{"formula": "Ti₂NbB₄", "sg": "Immm", "xc": "DFT-r2SCAN", "hull distance [meV/atom]": 36, "E_coh [eV/atom]": 6.74, "density of states at the Fermi level [per eV per atom]": 0.29, "Sommerfeld parameter γ from the bare DOS at E_F [mJ/(mol K²)]": 4.83, "D_calc [g/cm³]": 5.54}